According to r2SCAN+rVV10, the tetragonal VMo₂O₆(101) surface [No. 136] has an E_vac − EF of 5.4 eV.